Simulation summary

r²SCAN predicts that Zr2PtAu in P2_1/m has a nearest neighbours (Zr–Pt) of 2.78 Å and a nearest neighbours (Zr–Au) of 2.83 Å.
r²SCAN predicts that Fe3Si in Immm has a nearest neighbours (Fe–Fe) of 2.44 Å and a nearest neighbours (Fe–Si) of 2.46 Å.
r²SCAN gives La3CO2 in P-3m1 a nearest neighbours (La–O) of 2.51 Å and a nearest neighbours (La–C) of 2.62 Å.
r²SCAN gives CrMnGaC in R3m a nearest neighbours (Cr–C) of 1.95 Å, a nearest neighbours (Mn–C) of 2.01 Å and a nearest neighbours (Cr–Ga) of 2.65 Å.
r2SCAN+U gives Sr3Mn2TiO9 in P-3m1 a nearest neighbours (Mn–O) of 1.89 Å, a nearest neighbours (Ti–O) of 1.95 Å and a nearest neighbours (Sr–O) of 2.68 Å.
r2SCAN+rVV10 gives Cs3Ag3As2 in R-3m a nearest neighbours (Ag–As) of 2.54 Å, a nearest neighbours (Cs–As) of 3.58 Å and a nearest neighbours (Cs–Cs) of 3.98 Å.
r²SCAN gives RuIr8 in I4/mmm a nearest neighbours (Ir–Ir) of 2.68 Å and a nearest neighbours (Ru–Ir) of 2.70 Å.
r²SCAN gives Y3Cu9Al2 in Immm a nearest neighbours (Cu–Cu) of 2.44 Å, a nearest neighbours (Cu–Al) of 2.51 Å and a nearest neighbours (Y–Cu) of 2.89 Å.
r2SCAN+U predicts that ZnCoO3 in C2/c has a nearest neighbours (Co–O) of 1.79 Å and a nearest neighbours (Zn–O) of 1.91 Å.
r2SCAN+rVV10 predicts that LaSn2Sb2 in Cmcm has a nearest neighbours (Sn–Sn) of 3.07 Å, a nearest neighbours (Sn–Sb) of 3.09 Å, a nearest neighbours (Sb–Sb) of 3.11 Å and a nearest neighbours (La–Sb) of 3.26 Å.
r²SCAN gives BaCu2Zn3 in P6/mmm a nearest neighbours (Cu–Zn) of 2.60 Å and a nearest neighbours (Ba–Cu) of 3.24 Å.
r²SCAN predicts that CrFeRh in I4mm has a nearest neighbours (Cr–Fe) of 2.52 Å and a nearest neighbours (Fe–Rh) of 2.60 Å.
r²SCAN gives ZrMn2BC in Cmcm a nearest neighbours (Mn–C) of 1.85 Å, a nearest neighbours (Mn–B) of 2.16 Å and a nearest neighbours (Zr–C) of 2.38 Å.
r²SCAN predicts that SiO2 in Ama2 has a nearest neighbours (Si–O) of 1.61 Å.
r²SCAN gives Na4Al3Si9O24Cl in P1 a nearest neighbours (Si–O) of 1.60 Å, a nearest neighbours (Al–O) of 1.72 Å, a nearest neighbours (Na–O) of 2.35 Å and a nearest neighbours (Na–Cl) of 2.87 Å.
r2SCAN+rVV10 predicts that Ce2TeS2 in P-3m1 has a nearest neighbours (Ce–S) of 2.80 Å and a nearest neighbours (Ce–Te) of 3.39 Å.
r²SCAN gives Sc6Mg2O in Fm-3m a nearest neighbours (Sc–O) of 2.23 Å and a nearest neighbours (Sc–Mg) of 3.22 Å.
r²SCAN gives La6CoPd3 in P2_1/c a nearest neighbours (La–Co) of 2.61 Å and a nearest neighbours (La–Pd) of 2.90 Å.
r²SCAN gives La3Mg5 in Cmmm a nearest neighbours (La–Mg) of 3.24 Å and a nearest neighbours (Mg–Mg) of 3.31 Å.
r2SCAN+rVV10 predicts that Rb2Ce2CdSe6 in C2/m has a nearest neighbours (Ce–Se) of 2.85 Å, a nearest neighbours (Cd–Se) of 2.86 Å and a nearest neighbours (Rb–Se) of 3.42 Å.
r²SCAN predicts that TlAlIrO6 in P-31c has a nearest neighbours (Al–O) of 1.89 Å, a nearest neighbours (Ir–O) of 1.92 Å and a nearest neighbours (Tl–O) of 2.27 Å.
r²SCAN predicts that Rb2NbO3F in I4mm has a nearest neighbours (Nb–O) of 1.81 Å, a nearest neighbours (Nb–F) of 2.26 Å and a nearest neighbours (Rb–F) of 2.83 Å.
r2SCAN+rVV10 gives Na2LiCdBr5 in Cmc2_1 a nearest neighbours (Li–Br) of 2.45 Å, a nearest neighbours (Cd–Br) of 2.71 Å and a nearest neighbours (Na–Br) of 2.95 Å.
r²SCAN predicts that Bi6MgO4(PO4)4 in P-1 has a nearest neighbours (P–O) of 1.53 Å, a nearest neighbours (Bi–O) of 2.09 Å and a nearest neighbours (Mg–O) of 2.11 Å.
r2SCAN+rVV10 predicts that C16H12Cl2O2 in P-1 has a nearest neighbours (C–H) of 1.08 Å, a nearest neighbours (C–O) of 1.21 Å, a nearest neighbours (C–C) of 1.39 Å and a nearest neighbours (C–Cl) of 1.77 Å.
r²SCAN gives CaNi2Al in Pmmn a nearest neighbours (Ni–Al) of 2.38 Å and a nearest neighbours (Ca–Ni) of 2.86 Å.
r²SCAN gives CdPH in Ama2 a nearest neighbours (P–H) of 1.42 Å and a nearest neighbours (Cd–P) of 2.61 Å.
r2SCAN+rVV10 gives Na3TiV2Te6 in C2/m a nearest neighbours (V–Te) of 2.76 Å, a nearest neighbours (Ti–Te) of 2.78 Å and a nearest neighbours (Na–Te) of 3.14 Å.
r2SCAN+rVV10 gives Ba4BiTe2 in I4_1/amd a nearest neighbours (Ba–Te) of 3.41 Å and a nearest neighbours (Ba–Bi) of 3.51 Å.
r²SCAN predicts that Ba3Zn2Ga4 in P-6m2 has a nearest neighbours (Ga–Ga) of 2.54 Å, a nearest neighbours (Zn–Ga) of 2.54 Å, a nearest neighbours (Zn–Zn) of 2.54 Å, a nearest neighbours (Ba–Ga) of 3.60 Å and a nearest neighbours (Ba–Zn) of 3.60 Å.
r²SCAN gives WNi14Ge in P4/mmm a nearest neighbours (Ni–Ni) of 2.47 Å, a nearest neighbours (Ni–Ge) of 2.50 Å and a nearest neighbours (W–Ni) of 2.50 Å.
r2SCAN+rVV10 gives ordered Cs0.5Na0.5SnI3 in R3 a nearest neighbours (Sn–I) of 3.04 Å, a nearest neighbours (Na–I) of 3.28 Å and a nearest neighbours (Cs–I) of 3.72 Å.